DFT results

| formula | space group | case | theory | remark | result |
|---|---|---|---|---|---|
| GaAc₅Te₄ | I4/m | - | r²SCAN+rVV10 | - | width of the hyperbolic range of photon energy 0.00 eV; chroma C* 2; lightness L* 58; redness a* -1; yellowness b* 1; least plasma energy over polarisations 2.90 eV |
| Co4AgTi5 | P4/mmm | - | PET-OMat-S (machine-learned potential) | - | elastic constant C44 52.46 GPa; Poisson's ratio (Hill average) 0.370; longitudinal speed of sound in a polycrystal 5.269 km/s; transverse speed of sound in a polycrystal 2.394 km/s; elastic Debye temperature 333.0 K |
| Ta2Nb5Pd2 | P-1 | - | r2SCAN | - | mean Bader basin volume (Ta) 17.5 Å³; mean Bader basin volume (Nb) 16.4 Å³; mean Bader basin volume (Pd) 18.9 Å³ |
| RuFeSrGe₂ | I4̄m2 | - | r2SCAN | - | nearest neighbours (Fe–Ge) 2.45 Å; nearest neighbours (Ru–Ge) 2.45 Å; nearest neighbours (Sr–Ge) 3.22 Å |
| SnIrTcTi | F4̄3m | - | r2SCAN | - | energy above hull 0.0 meV/atom; cohesive energy 5.92 eV/atom; density 12.12 g/cm³; formation energy with spin-orbit coupling -0.577 eV/atom |
| CdP₂(100) (Pna2₁)/InP(100) (F4̄3m) | - | - | r²SCAN+rVV10 | - | work of separation 0.766 J/m²; shortest distance across 2.45 Å; interface dipole -0.275 eV |
| Ga₂InSb₃ | Cc | O_Sb, Wyckoff 4a (0.37, 0.41, 0.11), at the chemical potential limit that most favors the defect | r²SCAN+rVV10 with HSE06 band edges | - | formation energy with Fermi level at valence band top (charge +1) 2.22 eV; formation energy with Fermi level at valence band top (charge -1) 2.56 eV; formation energy with Fermi level at valence band top (charge -2) 3.94 eV; formation energy with Fermi level at valence band top (charge -3) 4.70 eV |
| MnCoNiIn | F-43m | - | HSE06 | - | lowest optical phonon at the zone centre (negative if imaginary) 178.0 cm⁻¹ |
| Na4BaPd3F12 | Im-3 | - | r2SCAN | - | electrons per atom (filled shells, Ba 5p) 5.9; band centre from the valence band top (filled shells, Ba 5p) -11.49 eV; electrons per atom (filled shells, Pd 4d) 8.4; band centre from the valence band top (filled shells, Pd 4d) -1.22 eV; electrons per atom (filled shells, F 2p) 5.7; band centre from the valence band top (filled shells, F 2p) -4.11 eV |
| YMgGa | P-62m | holes | HSE06 + SOC | - | Seebeck coefficient at 300 K (doping 1e+18 per cm³) -11 μV/K; Seebeck coefficient at 300 K (doping 1e+19 per cm³) -11 μV/K; Seebeck coefficient at 300 K (doping 1e+20 per cm³) -10 μV/K; Seebeck coefficient at 300 K (doping 1e+21 per cm³) 22 μV/K |
| SnHfGe₂O₇ | C2 | - | r2SCAN | signs depend on the cell's orientation | second-harmonic coefficient (d22) 5.30 pm/V; second-harmonic coefficient (d23) 1.15 pm/V; second-harmonic coefficient (d16) -0.75 pm/V; second-harmonic coefficient (d14) -0.53 pm/V |
| amorphous C₅₅H₃₃Si₁₂ (mass density 2.372 g cm⁻³) | - | - | r²SCAN+rVV10 | a learned potential made the glass; the glass is under strong stress; this method failed its lab check; its conductivities tend to be low | Allen-Feldman thermal conductivity (100 K) 0.396 W/(m K); Allen-Feldman thermal conductivity (150 K) 0.632 W/(m K); Allen-Feldman thermal conductivity (200 K) 0.822 W/(m K); Allen-Feldman thermal conductivity (250 K) 0.971 W/(m K); Allen-Feldman thermal conductivity (400 K) 1.26 W/(m K); Allen-Feldman thermal conductivity (500 K) 1.36 W/(m K) |